crystal & space group & system & theory & remark & result \\
\hline
MgPd₅ intermetallic & C2/m, #12 & - & DFT (r2SCAN) & - & formation enthalpy -0.33 eV per atom \\
AgCdCuGeSe₄ & I-4, #82 & temperature: 300 & hybrid DFT (HSE06) & - & lattice thermal cond. κ_latt ∥ c (T = 300 K, HSE06, Boltzmann eq.) 1.48 W m-1 K-1 \\
ErMo(CN)8·4H2O & P4/nmm & - & hybrid DFT (HSE06) & 4f levels left out & calculated Eg (1L) 2.36 eV \\
BGe₂Ru₃Zr₃ & P-62m, #189 & - & DFT (r2SCAN) & - & compression modulus 197 GPa \\
Rb₃ErNb₂O₈ (rubidium erbium niobium oxide) & P-3m1, #164 & - & DFT (r2SCAN) & 4f levels left out & formation energy relative to the convex hull 0.0 meV atom⁻¹; calculated density 4.73 g/cm^3 \\
B19 MoIr & Pmma & (001) surface, ending in Ir over Mo & DFT (r2SCAN) & - & vertical relaxation of surface iridium (negative towards the centre of the slab) -0.07 Å \\
Ba8PbGeP2 & P4/mmm & 2 + 2 superlattice & hybrid DFT (HSE06) & - & calculated band gap Eg 0.00 eV \\
La₅Co₂ intermetallic & C2/c, #15 & - & DFT (r2SCAN) & - & magnetic moment 0.00 μB per atom \\
BaCuInS₃ (barium copper indium sulfide) & Cmcm, #63 & - & DFT (r2SCAN) & - & ∂Eg/∂p 55.9 meV/GPa; calculated slope of Eg versus the natural logarithm of volume -3.21 eV; calculated logarithmic volume derivative of the minimum direct bandgap -3.18 eV; bulk modulus (K) 57.4 GPa \\
C₆H₄Cl₂CuN₂ & P2₁/c, #14 & - & r2SCAN+rVV10 & - & zz component of the Cu electric-field-gradient tensor in its principal axis system -13.7 ×10²¹ V/m²; EFG asymmetry parameter η at the Cu site 0.20; modulus of the copper nuclear quadrupole coupling e²Qq/h 72.7 MHz; maximum copper nuclear quadrupole resonance (NQR) frequency 36.6 MHz \\
SnNbS₂ (tin niobium sulfide) & P2₁/c, #14 & element: Sn & r2SCAN+rVV10 & - & span of ¹¹⁹Sn chemical isomer shifts among the tin sites 0.00 mm/s; ¹¹⁹Sn Mössbauer quadrupole splitting ΔEQ 0.90 mm/s \\
Y2Rh3Ir2B4 & Fmmm & - & DFT (r2SCAN) & metallic, and in good metals electrons carry most of the heat & Pugh's ductility index (B/G) 2.01; longitudinal sound velocity 5.87 km s⁻¹; vt 3.21 km s⁻¹; Debye sound velocity vD 3.58 km s⁻¹; Debye characteristic temperature 446 K; minimum lattice contribution to the thermal conductivity 1.2 W m-1 K-1 \\
Ag₁₂O₇Te & R-3, #148 & - & DFT (r2SCAN) & - & average Bader charge of Ag 0.40 e; average Bader charge of Te 3.29 e; average Bader charge of O -1.15 e \\
C₁₇H₁₆N₂ & I4₁, #80 & - & r2SCAN+rVV10 & - & average Bader charge of C 0.09 e; average Bader charge of H 0.05 e; average Bader charge of N -1.17 e \\
Ba₆BrI₃S₂ & C2/m, #12 & - & r2SCAN+rVV10 & - & occupation n_4p per Br atom 5.7; occupied Br 4p band center relative to the Fermi level -6.50 eV \\
amorphous Al61Nb39 oxide & - & - & r2SCAN+rVV10 & a learned potential made the glass & mass density (ρ) 3.94 g/cm^3 \\